[r2SCAN+rVV10] triclinic C6H7N5O4S (P-1): stiffness coefficient c44 = 25.9 GPa, stiffness coefficient c55 = 5.7 GPa, stiffness coefficient c66 = 6.6 GPa, stiffness coefficient c14 = 6.6 GPa, stiffness coefficient c15 = -0.1 GPa, stiffness coefficient c16 = 0.8 GPa